First-principles data

Crystal, Symmetry, Case, Functional, Remark, Result
hexagonal Mg3CuAl3Si2, P-62m, -, PET-OMat-S (machine-learned potential), -, lowest optical phonon at the zone centre (negative if imaginary) 157.2 cm⁻¹
monoclinic EuCr(PO4)2, C2/c, -, DFT-HSE06, -, calculated band gap 1.0 eV
ZrSbN3, R3c, -, DFT-r2SCAN, -, volume 12 Å³ per atom
triclinic LiSrP3O9(0 1 0) surface, P-1, "terminated by O over O, O and P", DFT-r2SCAN, -, filled surface states above valence top 0.61 eV; tensile surface stress averaged over directions 0.9 N/m
cubic Ti3InN, Pm-3m, -2% biaxial strain in the (001) plane, PET-OMat-S (machine-learned potential), -, lowest optical phonon at the zone centre (negative if imaginary) 158.6 cm⁻¹
orthorhombic Sr4RuNbO8, Cmmm, -, DFT-r2SCAN, -, quadrupole coupling size (Nb) 26.4 MHz; highest NQR line (Nb) 4.39 MHz
monoclinic Cs2MnPu2Se6, C2/m, -, r2SCAN+rVV10, -, site moments (Mn) 4.30 μB; site moments (Pu) 4.34 μB
orthorhombic CsGdZnSe3, Cmcm, at 300 K, r2SCAN+rVV10, -, median free path (heat carriers) 15 nm; median speed (heat carriers) 1.5 km/s; median lifetime (heat carriers) 11 ps
orthorhombic CoNiAu2Cu2In2, Pmmm, 2 + 2 superlattice, DFT-PBEsol, not the ground state, energy of formation 0.0 eV per atom
monoclinic HfAl2F8, C2/m, "+2% biaxial strain in the (010) plane, other dimensions held", evGW@r2SCAN, -, calculated smallest direct gap 7.707 eV
trigonal YFePoO6, P-31c, -, DFT-HSE06, -, calculated band gap 2.8 eV
TaCoAgAl, F-43m, on the lattice of TaRuAgAl, DFT-r2SCAN, -, net moment 0.2 μB per atom
orthorhombic Cu2FeSbO6, Ibca, -, r2SCAN+U, -, net moment 0.0 μB per atom
tetragonal Co2PdPt3, P4/mmm, -, DFT-r2SCAN, -, nearest neighbours (Co–Pt) 2.61 Å; nearest neighbours (Pd–Pd) 2.70 Å
tetragonal Ni15GeSi4, P4/mmm, -, DFT-r2SCAN, -, plasma frequency 1.87 eV; rms Fermi velocity 1.73 ×10⁵ m/s; resistivity times mean free path 28.3 ×10⁻¹⁶ Ω m²; lowest plasma frequency 1.68 eV; highest plasma frequency 1.96 eV; resistivity times mean free path along best axis 25.1 ×10⁻¹⁶ Ω m²
orthorhombic Y5GeSe4, Immm, -, DFT-r2SCAN, -, field gradient Vzz (Ge) 2.86 ×10²¹ V/m²; field gradient's asymmetry (Ge) 0.55; quadrupole coupling size (Ge) 13.6 MHz; highest NQR line (Ge) 2.21 MHz